Calculated properties

According to r²SCAN+rVV10, Fm-3m LaMg3(110) on Pnma YF3(010) has a shortest distance across of 2.08 Å and an interface dipole of 0.496 eV.
At the r²SCAN+rVV10 level, Pm-3n Mo3Ga(111) on Fm-3m PoO2(111) shows a shortest distance across of 1.95 Å.
At the r²SCAN+rVV10 level, tetragonal Ti5Te4(110) on cubic NaH(100) shows a shortest distance across of 1.90 Å and an interface dipole of 1.41 eV.
At the r²SCAN+rVV10 level, monoclinic SrAl4O7(001) on cubic PbPo(110) shows a shortest distance across of 2.29 Å.
According to r²SCAN+rVV10, orthorhombic Cr3C2(001) on cubic C(100) has a shortest distance across of 1.49 Å.
At the r²SCAN+rVV10 level, cubic LaMg3(100) on cubic CaO(100) shows a shortest distance across of 2.13 Å and an interface dipole of 2.75 eV.
According to r²SCAN+rVV10, P4/mbm V3B2(100) on R-3m Bi2Te3(0001) has a shortest distance across of 2.23 Å.
According to r²SCAN+rVV10, cubic Nb(100) on HfO2(010) (Pbca) has a shortest distance across of 2.10 Å and an interface dipole of -0.08 eV.
At the r²SCAN+rVV10 level, orthorhombic RuB2(110) on orthorhombic Sb2S3(100) shows a shortest distance across of 1.89 Å and an interface dipole of 0.84 eV.
According to r²SCAN+rVV10, cubic TiN(100) on cubic Ag3PO4(100) has a shortest distance across of 1.95 Å and an interface dipole of -2.62 eV.
According to r²SCAN+rVV10, hexagonal Nb3Te4(10-10) on tetragonal AgInS2(101) has a shortest distance across of 2.43 Å and an interface dipole of -1.91 eV.
At the r²SCAN+rVV10 level, P42/mnm RuO2(110) on Pnnm RuSb2(010) shows a shortest distance across of 2.01 Å and an interface dipole of 1.07 eV.